First-principles data

compound & space group & theory & remark & result \\
\hline
BaSrFe2S6 & Fm-3m & HSE12s & another spin order may be lower & net moment 10.21 μB/formula unit \\
Mn-Rh-Ir compound Mn$_5$RhIr$_2$ & Cmmm & r2SCAN & - & total magnetic moment per formula unit 4.23 μB \\
ScFe$_2$GeC & Cmcm & BLYP & other calculations of this phase find no net moment & net magnetic moment 1.66 μB/formula unit \\
LiGaO2 & I41/amd & r2SCAN & - & magnetic moment per formula unit 0.00 μB \\
uranium titanium fluoride UTiF$_7$ & P2$_1$ & r²SCAN+U & - & magnetic moment per formula unit 3.00 μB \\
PdCs$_{2}$I$_{2}$Br$_{4}$ & Cmmm, orthorhombic & HSEsol & - & total magnetic moment per formula unit 0.00 μB \\
CaGa2Ge2 & I4/mmm & r2SCAN & - & total magnetic moment per formula unit 0.00 μB \\
europium rhenium hydride Eu$_2$ReH$_7$ & Fmm2 & r2SCAN & - & total magnetic moment per formula unit 14.0 μB \\